Task: estimate the r2SCAN+U result for Gd2Mo2O7 (space group I41/a).
Answer: net magnetic moment 18.00 μB/formula unit

Task: estimate the OFR2 result for Hf2Nb3CrN6 (space group P3m1) (remark: another spin order may be lower).
Answer: magnetic moment 1.93 μB per formula unit

Task: estimate the r²SCAN result for YCo3Pt2 (space group P6/mmm).
Answer: magnetic moment per formula unit 5.5 μB

Q: What does r²SCAN give for Ba6Ta5O18 (space group R-3m)?
A: The net moment per formula unit is 0.00 μB.